First-principles data

r²SCANh predicts that GeLi3MgP3 (space group Cc) has a volume of the unit cell of 583.7 Å³ and a number of formula units Z of 4.
PBE predicts that MoSi8W3 (space group C2/m) has a unit cell volume (24 atoms) of 327.3 Å³.
PBEsol predicts that BiFPbSe2 (space group P4/nmm) has a cell volume (Z = 2) of 244.3 Å³.
r²SCAN gives AlF6KMg (space group Imma) a unit cell volume (36 atoms) of 488.5 Å³.